BaAg$_2$ZnGe in Imm2 was studied in PET-OMat-S (machine-learned potential) (remark: doubtful: it relaxed to a cell whose proportions differ from the given one's by over 8%), where its conventional cell volume equals 240.5 Å³ and its number of formula units Z equals 2.
ZrPtSe3Te in P3m1 was studied in r2SCAN+rVV10, where its unit-cell volume (Z = 1) equals 150.1 Å³ and its volume per atom equals 25.02 Å³.
Within LDA, R8 silicon is found to have a cell volume (hexagonal axes) of 425.2 Å³ and a number of atoms in the cell of 24.
Lu4O5 in C2 was studied in r²SCAN, where its unit-cell volume (72 atoms) equals 1118 Å³.
Within PBEsol, BeCuSn$_2$As$_4$ in I$\bar{4}$ is found to have a unit cell volume of 362.7 Å³ and a number of formula units Z of 2.
PSeCl$_9$ in Ima2 was studied in r2SCAN+rVV10, where its cell volume (88 atoms) equals 2277 Å³.
Within HSE06, Ba$_3$PtO$_4$ in I4/mmm is found to have a volume of the conventional unit cell (Z = 2) of 289.9 Å³ and a volume per atom of 18.12 Å³.
Within PBEsol, PtNiGa in P$\bar{1}$ is found to have a cell volume of 78.60 Å³ and a number of atoms in the cell of 6.
Within r²SCAN, WPtAg in R-3m is found to have a conventional cell volume (hexagonal axes, 18 atoms) of 288.9 Å³.
ZnTe in F-43m was studied in PBEsol, where its unit cell volume equals 223.4 Å³, its number of atoms in the cell equals 8 and its volume per atom equals 27.93 Å³.
Within PBEsol, Sn$_6$PdSe$_2$ in P$\bar{6}$2m is found to have a cell volume (9 atoms) of 220.3 Å³ and a volume per atom of 24.48 Å³.
Within r²SCAN, Sr2ZnHg2Al in P-6m2 is found to have a unit cell volume of 163.8 Å³, a number of formula units Z of 1 and a volume per atom of 27.30 Å³.
TaAl2 in P6/mmm was studied in r²SCAN, where its cell volume V equals 48.12 Å³ and its number of formula units Z equals 1.
Within r²SCAN, AgCmO$_2$ in R$\bar{3}$m is found to have a cell volume (hexagonal axes) of 217.3 Å³ and a number of atoms in the cell of 12.
Within r²SCAN, ThOs$_2$SiC in Cmcm is found to have a cell volume V (20 atoms) of 319.0 Å³.
V3HgN2 in P63/mmc was studied in SevenNet-0 (machine-learned potential), where its unit-cell volume (12 atoms) equals 140.2 Å³.
rhombohedral BTO was studied in PET-MAD-S 1.6+D3(BJ) (machine-learned potential), where its cell volume V (hexagonal axes, Z = 3) equals 192.8 Å³ and its volume per atom equals 12.85 Å³.
Within PBEsol, Ni2AuAlSb2 in R3m, no. 160 is found to have a unit cell volume (hexagonal axes) of 315.4 Å³, a number of formula units Z of 3 and a volume per atom of 17.52 Å³.
Cs3RbLi2In2Cl12 in R3m was studied in r²SCAN, where its unit cell volume (hexagonal axes) equals 1670 Å³ and its number of formula units Z equals 3.
Within rev-vdW-DF2, MnGeO$_2$ in P4mm is found to have a volume of the unit cell (Z = 1) of 54.57 Å³.
TiNb3Co7Cu in R3m was studied in MACE-MPA-0 (machine-learned potential), where its volume of the conventional unit cell (hexagonal axes, 36 atoms) equals 461.5 Å³.
SrBeNBr in Cmce was studied in r²SCAN, where its unit cell volume (32 atoms) equals 596.2 Å³.
rhombohedral potassium niobate in R3m was studied in PBEsol, where its conventional cell volume (hexagonal axes, 15 atoms) equals 192.5 Å³ and its volume per atom equals 12.83 Å³.
Within r²SCAN, lutetia in R$\bar{3}$c is found to have a volume of the conventional unit cell (hexagonal axes) of 408.0 Å³ and a number of atoms in the cell of 30.
Within PET-MAD-S 1.6 (machine-learned potential), InAl$_3$P$_2$Sb$_2$ in Pmm2 is found to have a unit-cell volume (8 atoms) of 207.4 Å³.
Within r²SCAN, Mg6AuIn3 in P21/m is found to have a unit cell volume (Z = 2) of 430.6 Å³.
Within r²SCAN, Pb8Se3S5 in P2/m is found to have a unit cell volume (16 atoms) of 443.7 Å³.
Within PBEsol, HfNbC$_2$ in P$\bar{3}$m1 is found to have a cell volume of 48.95 Å³ and a number of formula units Z of 1.
demicheleite-(Br) (BiSBr) in Pnma was studied in PET-MAD-S 1.6+D3(BJ) (machine-learned potential), where its volume of the conventional unit cell equals 329.9 Å³ and its number of formula units Z equals 4.
Within r²SCAN, Ta$_3$Zr$_2$NbN$_3$ in Cm is found to have a unit cell volume (Z = 2) of 253.9 Å³.
Within r²SCAN, TiW$_2$N$_3$ in R32 is found to have a unit-cell volume (hexagonal axes, 36 atoms) of 356.5 Å³.
Within rev-vdW-DF2, TiTa$_3$SSe$_7$ in Pm is found to have a cell volume (Z = 1) of 263.0 Å³.